At the PBEsol level, MnCoNi₂ [Pmmm] shows a volume of the conventional unit cell of 42.62 Å³ and a number of atoms in the cell of 4.